Simulation summary

We ran PET-OMat-S (machine-learned potential) on Ir3Ni2Cu (P3m1) and found that its K0 is 241 GPa.
We ran r2SCAN meta-GGA on SrMg3Ni (Pm-3m) and found that its K0 is 40 GPa.
We ran DFT (PBEsol) on Mg2TiGeO6 (R3) and found that its K0 is 176 GPa.
When Mo2Ti3Hf2N7 (R3m) is calculated with PET-OMat-S (machine-learned potential), the K0 is 266 GPa.
We ran r2SCAN meta-GGA on YSnGe (Cmcm) and found that its K0 is 71 GPa.
When Y3SiTe2 (Immm) is calculated with r2SCAN+rVV10, the K0 is 67 GPa.
When Ti2Co3Sn2 (R3m) is calculated with r2SCAN meta-GGA, the K0 is 150 GPa.
When Ca3Rh3Zn (Cmcm) is calculated with r2SCAN meta-GGA, the K0 is 70 GPa.
We ran r2SCAN meta-GGA on InAl(BO3)2 (C2) and found that its K0 is 191 GPa.
When CeThS4 (P4/mmm) is calculated with r2SCAN meta-GGA, the K0 is 87 GPa.
When Nd2Zn5Ge3 (P4mm) is calculated with r2SCAN meta-GGA, the K0 is 83 GPa.
When Cd3Zn2Se2S2Te (Imm2) is calculated with Stillinger-Weber (force field), the K0 is 63 GPa.